Yb2MgSe4 (Fd-3m) was studied in r²SCAN+rVV10, where its energy above hull equals 77 meV/atom, its cohesive energy equals 4.17 eV/atom, its states at Fermi level equals 0.32 per eV per atom, its unenhanced Sommerfeld coefficient equals 5.25 mJ/(mol K²), its density equals 6.03 g/cm³ and its formation energy with spin-orbit coupling equals -1.755 eV/atom. Within PBEsol+DMFT, Te2 Ti1 Zr1 (P-6m2) (2 + 2 superlattice) is found to have an electronic heat capacity coefficient γ of 1.872 mJ/(mol K²). Within PBEsol+DMFT, Ag1 Co3 Cu2 (Pm) is found to have an electronic heat capacity coefficient γ of 169.80 mJ/(mol K²). Sc2SbSe (R-3m) was studied in DFT (r2SCAN), where its energy above hull equals 38 meV/atom, its cohesive energy equals 4.74 eV/atom, its states at Fermi level equals 0.49 per eV per atom, its unenhanced Sommerfeld coefficient equals 4.64 mJ/(mol K²), its density equals 5.28 g/cm³ and its formation energy with spin-orbit coupling equals -1.455 eV/atom. Mn1 O6 Sb1 Sr1 (P312) was studied in r²SCAN+U, where its energy above hull equals 128 meV/atom, its states at Fermi level equals 0.51 per eV per atom, its unenhanced Sommerfeld coefficient equals 10.80 mJ/(mol K²), its density equals 4.86 g/cm³ and its formation energy with spin-orbit coupling equals -1.979 eV/atom. C2 Fe2 La1 (I4/mmm) (+3% biaxial strain in the (001) plane) was studied in PBEsol+DMFT, where its electronic heat capacity coefficient γ equals 7.175 mJ/(mol K²). Within DFT (r2SCAN), Pt2 Sn1 Ti1 (Cmcm) is found to have an energy above hull of 109 meV/atom, a cohesive energy of 5.59 eV/atom, a states at Fermi level of 0.47 per eV per atom, an unenhanced Sommerfeld coefficient of 4.40 mJ/(mol K²), a density of 13.19 g/cm³ and a formation energy with spin-orbit coupling of -0.741 eV/atom. Y6Sc2Al (P42/mnm) was studied in DFT (r2SCAN), where its energy above hull equals 87 meV/atom, its cohesive energy equals 4.08 eV/atom, its states at Fermi level equals 1.00 per eV per atom, its unenhanced Sommerfeld coefficient equals 21.33 mJ/(mol K²) and its density equals 4.07 g/cm³. Within PET-OMAD-S (machine-learned potential), Al2 As1 In2 Sb3 (P-4m2) is found to have a lowest optical phonon at the zone centre (negative if imaginary) of 39.56 cm⁻¹, a mean linear thermal expansion coefficient at 300 K of 4.739 10⁻⁶/K, a mean Grüneisen parameter at 300 K of 0.533, a heat capacity at constant pressure at 300 K of 188.08 J/(mol K) and an entropy at 298.15 K of 302.72 J/(mol K). Within DFT (r2SCAN), Ag1 Ca2 Rh1 (P4/mmm) is found to have an energy above hull of 73 meV/atom, a cohesive energy of 3.40 eV/atom, a states at Fermi level of 0.32 per eV per atom, an unenhanced Sommerfeld coefficient of 3.04 mJ/(mol K²) and a density of 5.50 g/cm³. Within DFT (r2SCAN), Ni3Sn4 with Fe substituted for 3 of the 9 Ni atoms and In for 5 of the 12 Sn atoms is found to have a volume change on forming from the elements of -9.49 %, a heat of formation of -0.120 eV/atom and an energy above competing phases of 0.047 eV/atom. C1 Co2 P2 Sr2 (C2/m) was studied in DFT (r2SCAN), where its energy above hull equals 136 meV/atom, its cohesive energy equals 4.54 eV/atom, its states at Fermi level equals 0.43 per eV per atom, its unenhanced Sommerfeld coefficient equals 7.07 mJ/(mol K²) and its density equals 5.00 g/cm³. Within DFT (r2SCAN), UWB4 (Cmmm) is found to have an energy above hull of 0.0 meV/atom, a cohesive energy of 6.91 eV/atom, a states at Fermi level of 0.38 per eV per atom, an unenhanced Sommerfeld coefficient of 5.34 mJ/(mol K²), a density of 12.17 g/cm³ and a formation energy with spin-orbit coupling of -0.559 eV/atom. Pm7RhBr12 (R-3) was studied in r²SCAN+rVV10, where its energy above hull equals 22 meV/atom, its states at Fermi level equals 0.31 per eV per atom, its unenhanced Sommerfeld coefficient equals 14.4 mJ/(mol K²), its density equals 5.32 g/cm³ and its net moment without 4f moments equals 0.00 μB per formula unit. C1 Ga2 N1 Ti4 (P-3m1) was studied in DFT (r2SCAN), where its energy above hull equals 1 meV/atom, its cohesive energy equals 5.69 eV/atom, its states at Fermi level equals 0.44 per eV per atom, its unenhanced Sommerfeld coefficient equals 8.40 mJ/(mol K²) and its density equals 5.59 g/cm³. Nb1 O4 Tm1 (C2/c) was studied in DFT (r2SCAN), where its vibrational entropy (50 K) equals 7.2 J/(mol K), its vibrational entropy (100 K) equals 29.4 J/(mol K), its vibrational entropy (200 K) equals 76.8 J/(mol K), its vibrational entropy (298 K) equals 117.6 J/(mol K), its vibrational entropy (600 K) equals 206.4 J/(mol K) and its vibrational entropy (1000 K) equals 279.0 J/(mol K). Ca2Nb2O7 (P-1) was studied in DFT (r2SCAN), where its isochoric heat capacity (50 K) equals 36 J/(mol K), its isochoric heat capacity (100 K) equals 99 J/(mol K), its isochoric heat capacity (200 K) equals 173 J/(mol K), its isochoric heat capacity (298 K) equals 210 J/(mol K), its isochoric heat capacity (600 K) equals 253 J/(mol K) and its isochoric heat capacity (1000 K) equals 266 J/(mol K). When Ca2Nb2O7 (phase not stated) is measured, the heat capacity is 218.1 J/(mol K) (298.15 K). Within r²SCAN+rVV10, Ca4Se3S (P4/mmm) is found to have an isochoric heat capacity (50 K) of 50.4 J/(mol K), an isochoric heat capacity (100 K) of 126.4 J/(mol K), an isochoric heat capacity (200 K) of 176.0 J/(mol K), an isochoric heat capacity (298 K) of 188.0 J/(mol K), an isochoric heat capacity (600 K) of 196.8 J/(mol K) and an isochoric heat capacity (1000 K) of 198.4 J/(mol K). Within r²SCAN+DMFT at 600 K with a fixed double counting, Ge2 Ru2 Th1 (I4/mmm) is found to have a magnetic ions' share of the states at the poorer edge of the gap by DMFT, taken as 0 if there is no gap or a wide band sets it of 0.00 % and an electronic heat capacity coefficient by DMFT of 4.80 mJ/(mol K²). Within DFT (r2SCAN), Ca2 O6 Sc1 V1 (P21/c) is found to have a vibrational entropy (50 K) of 8 J/(mol K), a vibrational entropy (100 K) of 40 J/(mol K), a vibrational entropy (200 K) of 120 J/(mol K), a vibrational entropy (298 K) of 191 J/(mol K), a vibrational entropy (600 K) of 343 J/(mol K) and a vibrational entropy (1000 K) of 465 J/(mol K). Within DFT (r2SCAN), Hf1 P2 Y1 (R-3m) is found to have an energy above hull of 14 meV/atom, a cohesive energy of 5.95 eV/atom, a states at Fermi level of 0.35 per eV per atom, an unenhanced Sommerfeld coefficient of 3.28 mJ/(mol K²), a density of 6.82 g/cm³ and a formation energy with spin-orbit coupling of -1.638 eV/atom. DyYbMg4Cd2 (P-4m2) was studied in r²SCAN, quasi-harmonic to first order, at constant pressure, with the electrons' part, if any, where its heat capacity at constant pressure at 300 K by r2SCAN equals 198.4 J/(mol K). Within DFT (r2SCAN), Rh4 Sn3 Y1 (R-3m) is found to have an energy above hull of 73 meV/atom, a cohesive energy of 5.05 eV/atom, a states at Fermi level of 0.43 per eV per atom, an unenhanced Sommerfeld coefficient of 8.00 mJ/(mol K²), a density of 9.94 g/cm³ and a formation energy with spin-orbit coupling of -0.587 eV/atom. Within a learned potential, harmonic, at constant volume, without any electrons' part, on a structure that the potential relaxed and DFT didn't, Ag2SnSeS2 (Cmc21) (element: Ag) is found to have a harmonic heat capacity at 298 K by a learned potential of 139.8 J/(mol K). Fe3 Ge1 Ta2 (P63/mmc) was studied in DFT (r2SCAN), where its energy above hull equals 0.0 meV/atom, its cohesive energy equals 5.87 eV/atom, its states at Fermi level equals 0.88 per eV per atom, its unenhanced Sommerfeld coefficient equals 12.54 mJ/(mol K²), its density equals 12.22 g/cm³ and its formation energy with spin-orbit coupling equals -0.244 eV/atom. Mg4 Ni1 Pt1 S8 (C2/m) (-0.8% uniaxial strain along [100]) was studied in PBEsol+DMFT, where its electronic heat capacity coefficient γ equals 9.14 mJ/(mol K²). Within DFT (r2SCAN), Ag3Sn with Au substituted for 4 of the 18 Ag atoms and Bi for 1 of the 6 Sn atoms is found to have a volume change on forming from the elements of -5.67 %, a heat of formation of -0.0236 eV/atom and an energy above competing phases of 0.046 eV/atom. RhAg8 (I4/mmm) was studied in DFT (r2SCAN), where its energy above hull equals 76 meV/atom, its cohesive energy equals 3.08 eV/atom, its states at Fermi level equals 0.35 per eV per atom, its unenhanced Sommerfeld coefficient equals 7.47 mJ/(mol K²) and its density equals 10.59 g/cm³. Within DFT (r2SCAN), Hf1 Rh1 Ru1 Sc1 (F-43m) is found to have an energy above hull of 43 meV/atom, a cohesive energy of 6.46 eV/atom, a states at Fermi level of 0.26 per eV per atom, an unenhanced Sommerfeld coefficient of 2.48 mJ/(mol K²), a density of 10.64 g/cm³ and a formation energy with spin-orbit coupling of -0.929 eV/atom. Within DFT (r2SCAN), Mg5 Pt6 Zn1 (Cmmm) is found to have an energy above hull of 0.0 meV/atom, a cohesive energy of 4.54 eV/atom, a states at Fermi level of 0.20 per eV per atom, an unenhanced Sommerfeld coefficient of 5.8 mJ/(mol K²), a density of 12.36 g/cm³ and a formation energy with spin-orbit coupling of -0.830 eV/atom. Ba1 Cl1 N3 (P21/m) was studied in DFT (r2SCAN), where its vibrational entropy (50 K) equals 15.5 J/(mol K), its vibrational entropy (100 K) equals 49.0 J/(mol K), its vibrational entropy (200 K) equals 102.0 J/(mol K), its vibrational entropy (298 K) equals 138.5 J/(mol K), its vibrational entropy (600 K) equals 210.5 J/(mol K) and its vibrational entropy (1000 K) equals 268.0 J/(mol K). C1 Pb1 Y3 (Pm-3m) was studied in r²SCAN, quasi-harmonic to first order, at constant pressure, with the electrons' part, if any, where its heat capacity at constant pressure at 300 K by r2SCAN equals 117.0 J/(mol K).